Simulation summary

Gd-Pt compound Gd₃Pt₄ (R3̄, rhombohedral) / r2SCAN meta-GGA / net magnetization: 3.06 Bohr magnetons per atom